Simulation summary

monoclinic C₁₀Cl₈ (P2₁/c), Hᵢ by r2SCAN+rVV10 with HSE06 band edges → 0–0 transition energy for hole capture starting from charge state -1 1.53 eV
triclinic Sr₅Mo₂N₇ (P1̄), S_N, on the 2i (0.47, 0.35, 0.42) site by r2SCAN with HSE06 band edges (remark: further charges may be stable) → 0–0 transition energy for hole capture starting from charge state 0 1.27 eV, reorganisation energy λ for hole capture by a centre of charge 0 0.52 eV, average phonon energy ⟨ħω⟩ for hole trapping at a defect of charge 0 69 meV, Huang–Rhys factor (lower bound) for hole capture in the 0 charge state 7.6, classical energy barrier for hole capture by multiphonon emission at charge 0 0.27 eV, peak emission energy E_em for hole capture at charge 0 (if radiative) 0.75 eV
orthorhombic Sc₃GaTe₆ (Cmc2₁), V_Ga by r2SCAN+rVV10 with HSE06 band edges → 0–0 transition energy for hole capture starting from charge state -2 0.70 eV, reorganisation energy λ for hole capture by a centre of charge -2 0.27 eV, average phonon energy ⟨ħω⟩ for hole trapping at a defect of charge -2 6 meV, Huang–Rhys factor (lower bound) for hole capture in the -2 charge state 43.6, classical energy barrier for hole capture by multiphonon emission at charge -2 0.17 eV, peak emission energy E_em for hole capture at charge -2 (if radiative) 0.43 eV
orthorhombic SrAgAsO₄ (Cmcm), V_Ag by r2SCAN with HSE06 band edges (remark: further charges may be stable) → zero-phonon line for electron capture in charge state 0 1.96 eV, relaxation energy for electron capture in charge state 0 1.21 eV, mean phonon energy ħω for electron capture at q = 0 50 meV, lower-bound Huang-Rhys factor for capture of an electron by the defect with charge 0 24.3, classical electron capture barrier for charge state 0 0.11 eV, photoluminescence peak energy for radiative recombination of a conduction-band electron with the defect in charge state 0 0.75 eV
alpha-V₂O₅, C_O, Wyckoff position 2a (0.25, 0.25, 1.01) by r2SCAN+rVV10 with HSE06 band edges (remark: further charges may be stable) → 0–0 transition energy for hole capture starting from charge state +3 1.68 eV, reorganisation energy λ for hole capture by a centre of charge +3 0.63 eV, average phonon energy ⟨ħω⟩ for hole trapping at a defect of charge +3 93 meV, Huang–Rhys factor (lower bound) for hole capture in the +3 charge state 6.8, peak emission energy E_em for hole capture at charge +3 (if radiative) 1.04 eV
ilmenite-type LiNbO₃, C_O by r2SCAN with HSE06 band edges → 0–0 transition energy for hole capture starting from charge state -2 3.33 eV, reorganisation energy λ for hole capture by a centre of charge -2 1.06 eV, average phonon energy ⟨ħω⟩ for hole trapping at a defect of charge -2 70 meV, Huang–Rhys factor (lower bound) for hole capture in the -2 charge state 15.1, classical energy barrier for hole capture by multiphonon emission at charge -2 1.22 eV, peak emission energy E_em for hole capture at charge -2 (if radiative) 2.27 eV
orthorhombic MgHg₂Te₃ (Cmc2₁), V_Hg by r2SCAN+rVV10 with HSE06 band edges → 0–0 transition energy for hole capture starting from charge state +1 0.68 eV, reorganisation energy λ for hole capture by a centre of charge +1 0.61 eV
orthorhombic InAsS₃ (Pnma), S_As by r2SCAN+rVV10 with HSE06 band edges → zero-phonon line for electron capture in charge state 0 0.85 eV, relaxation energy for electron capture in charge state 0 0.34 eV, mean phonon energy ħω for electron capture at q = 0 27 meV, lower-bound Huang-Rhys factor for capture of an electron by the defect with charge 0 12.8, classical electron capture barrier for charge state 0 0.19 eV, photoluminescence peak energy for radiative recombination of a conduction-band electron with the defect in charge state 0 0.51 eV
rhombohedral CaBi₂HfO₆ (R3), V_O, crystallographic site 9b, atomic coordinates (0.03, 0.75, 0.61) by r2SCAN with HSE06 band edges (remark: further charges may be stable) → 0–0 transition energy for hole capture starting from charge state 0 2.46 eV, reorganisation energy λ for hole capture by a centre of charge 0 0.83 eV, average phonon energy ⟨ħω⟩ for hole trapping at a defect of charge 0 41 meV, Huang–Rhys factor (lower bound) for hole capture in the 0 charge state 20.0, classical energy barrier for hole capture by multiphonon emission at charge 0 0.80 eV, peak emission energy E_em for hole capture at charge 0 (if radiative) 1.63 eV
tetragonal Ga₃AlP₄ (I4̄2m), V_Al by r2SCAN with HSE06 band edges (remark: further charges may be stable) → zero-phonon line for electron capture in charge state -1 1.47 eV, relaxation energy for electron capture in charge state -1 0.16 eV, mean phonon energy ħω for electron capture at q = -1 26 meV, lower-bound Huang-Rhys factor for capture of an electron by the defect with charge -1 6.2, classical electron capture barrier for charge state -1 2.71 eV, photoluminescence peak energy for radiative recombination of a conduction-band electron with the defect in charge state -1 1.31 eV
Co3InSnS2 (R-3m), interstitial H by r2SCAN with HSE06 band edges → 0–0 transition energy for hole capture starting from charge state 0 0.41 eV, reorganisation energy λ for hole capture by a centre of charge 0 0.07 eV, peak emission energy E_em for hole capture at charge 0 (if radiative) 0.34 eV, PL FWHM (300 K, hole capture, initial charge 0) 0.15 eV
monoclinic ScVO₂(SeO₃)₂ (P2₁/c), Cr_Sc by r2SCAN with HSE06 band edges → zero-phonon line for electron capture in charge state +1 3.02 eV, relaxation energy for electron capture in charge state +1 0.81 eV, mean phonon energy ħω for electron capture at q = +1 78 meV, lower-bound Huang-Rhys factor for capture of an electron by the defect with charge +1 10.4, classical electron capture barrier for charge state +1 1.51 eV, photoluminescence peak energy for radiative recombination of a conduction-band electron with the defect in charge state +1 2.21 eV
wadsleyite (Mg₂SiO₄) (Imma), V_Mg, Wyckoff position 4a (0, 0, 0) by r2SCAN with HSE06 band edges (remark: further charges may be stable) → zero-phonon line for electron capture in charge state -1 4.44 eV, relaxation energy for electron capture in charge state -1 1.31 eV, mean phonon energy ħω for electron capture at q = -1 85 meV, lower-bound Huang-Rhys factor for capture of an electron by the defect with charge -1 15.5, classical electron capture barrier for charge state -1 1.88 eV, photoluminescence peak energy for radiative recombination of a conduction-band electron with the defect in charge state -1 3.13 eV
aktashite (Cu₆Hg₃As₄S₁₂), Se_As, crystallographic site 9b, atomic coordinates (0.17, 0.12, 0.99) by r2SCAN with HSE06 band edges (remark: further charges may be stable) → 0–0 transition energy for hole capture starting from charge state -1 0.69 eV, reorganisation energy λ for hole capture by a centre of charge -1 0.20 eV, average phonon energy ⟨ħω⟩ for hole trapping at a defect of charge -1 17 meV, classical energy barrier for hole capture by multiphonon emission at charge -1 0.32 eV, peak emission energy E_em for hole capture at charge -1 (if radiative) 0.50 eV, PL FWHM (300 K, hole capture, initial charge -1) 0.24 eV
4H-SiC, Cu_C, Wyckoff position 2a (0, 0, 0.19) by HSE06 (remark: further charges may be stable) → 0–0 transition energy for hole capture starting from charge state 0 1.82 eV, reorganisation energy λ for hole capture by a centre of charge 0 0.46 eV, average phonon energy ⟨ħω⟩ for hole trapping at a defect of charge 0 69 meV, Huang–Rhys factor (lower bound) for hole capture in the 0 charge state 6.7, classical energy barrier for hole capture by multiphonon emission at charge 0 0.99 eV, peak emission energy E_em for hole capture at charge 0 (if radiative) 1.35 eV
hexagonal ZnS, Znᵢ by r2SCAN with HSE06 band edges (remark: further charges may be stable) → 0–0 transition energy for hole capture starting from charge state +1 1.89 eV, reorganisation energy λ for hole capture by a centre of charge +1 0.53 eV, average phonon energy ⟨ħω⟩ for hole trapping at a defect of charge +1 33 meV, Huang–Rhys factor (lower bound) for hole capture in the +1 charge state 16.1, classical energy barrier for hole capture by multiphonon emission at charge +1 0.87 eV, peak emission energy E_em for hole capture at charge +1 (if radiative) 1.36 eV
tetragonal CsRb₂CdH₅ (I4/mcm), Csᵢ by r2SCAN with HSE06 band edges → 0–0 transition energy for hole capture starting from charge state 0 3.26 eV, reorganisation energy λ for hole capture by a centre of charge 0 0.39 eV, average phonon energy ⟨ħω⟩ for hole trapping at a defect of charge 0 88 meV, classical energy barrier for hole capture by multiphonon emission at charge 0 5.34 eV, peak emission energy E_em for hole capture at charge 0 (if radiative) 2.87 eV, PL FWHM (300 K, hole capture, initial charge 0) 0.45 eV
hexagonal BaGeSi₃O₉ (P6̄c2), K_Ba by r2SCAN with HSE06 band edges (remark: further charges may be stable) → zero-phonon line for electron capture in charge state 0 4.69 eV, relaxation energy for electron capture in charge state 0 1.34 eV, mean phonon energy ħω for electron capture at q = 0 80 meV, lower-bound Huang-Rhys factor for capture of an electron by the defect with charge 0 16.8, classical electron capture barrier for charge state 0 2.09 eV, photoluminescence peak energy for radiative recombination of a conduction-band electron with the defect in charge state 0 3.35 eV
Sr4Se3S (P4/mmm), S vacancy by r2SCAN+rVV10 with HSE06 band edges (remark: further charges may be stable) → zero-phonon line for electron capture in charge state +2 1.75 eV, mean phonon energy ħω for electron capture at q = +2 17 meV
Ag2W2O7 (P-1), Cr on W's site, site 2i at 0.23 0.25 0.72 by r2SCAN with HSE06 band edges → 0–0 transition energy for hole capture starting from charge state -1 1.44 eV, reorganisation energy λ for hole capture by a centre of charge -1 0.46 eV, average phonon energy ⟨ħω⟩ for hole trapping at a defect of charge -1 69 meV, classical energy barrier for hole capture by multiphonon emission at charge -1 0.52 eV, peak emission energy E_em for hole capture at charge -1 (if radiative) 0.98 eV, PL FWHM (300 K, hole capture, initial charge -1) 0.45 eV
HfZrO₄ (P1̄), Co_Hf by HSE06 (remark: further charges may be stable) → zero-phonon line for electron capture in charge state -1 3.48 eV, relaxation energy for electron capture in charge state -1 1.00 eV, mean phonon energy ħω for electron capture at q = -1 74 meV, lower-bound Huang-Rhys factor for capture of an electron by the defect with charge -1 13.5, classical electron capture barrier for charge state -1 1.55 eV, photoluminescence peak energy for radiative recombination of a conduction-band electron with the defect in charge state -1 2.49 eV
cubic Y₂O₃ (Ia3̄), Mnᵢ by HSE06 → zero-phonon line for electron capture in charge state +3 4.20 eV, relaxation energy for electron capture in charge state +3 1.87 eV, mean phonon energy ħω for electron capture at q = +3 61 meV, lower-bound Huang-Rhys factor for capture of an electron by the defect with charge +3 30.5
LaSiBO₅ stillwellite (P3₁), Eu_La by r2SCAN with HSE06 band edges → zero-phonon line for electron capture in charge state 0 3.68 eV, relaxation energy for electron capture in charge state 0 0.83 eV, mean phonon energy ħω for electron capture at q = 0 70 meV, lower-bound Huang-Rhys factor for capture of an electron by the defect with charge 0 11.9, classical electron capture barrier for charge state 0 2.45 eV, photoluminescence peak energy for radiative recombination of a conduction-band electron with the defect in charge state 0 2.85 eV
triclinic Mg₂V₂O₇, F_O, on the 2i (0.13, 0.46, 0.79) site by r2SCAN with HSE06 band edges → 0–0 transition energy for hole capture starting from charge state 0 2.78 eV, reorganisation energy λ for hole capture by a centre of charge 0 1.02 eV, average phonon energy ⟨ħω⟩ for hole trapping at a defect of charge 0 77 meV, Huang–Rhys factor (lower bound) for hole capture in the 0 charge state 13.2, classical energy barrier for hole capture by multiphonon emission at charge 0 0.76 eV, peak emission energy E_em for hole capture at charge 0 (if radiative) 1.76 eV